DFT results

We ran PBEsol interface line-up with HSE06 oxide band edges on TaC on 1.8 nm HfO2 and 0.7 nm SiO2, oxygen plane with 3 N and found that its effective WF is 4.28 eV. We ran PBEsol interface line-up with HSE06 oxide band edges on the TiN gate on 1.9 nm HfO₂ with a 0.7 nm SiO₂ interfacial layer, 3 N in the oxygen plane and 4 Ga in the plane of contact and found that its effective WF is 4.74 eV.